CaScB<sub>4</sub> (space group P6/mmm) | revTPSS | unit cell volume 65.92 Å³ | number of atoms in the cell 6 | volume per atom 10.99 Å³
Sc<sub>2</sub>Zr<sub>2</sub>O<sub>7</sub> (space group C2/m) | MACE-MPA-0 (machine-learned potential) | unit-cell volume 334.1 Å³ | number of formula units Z 2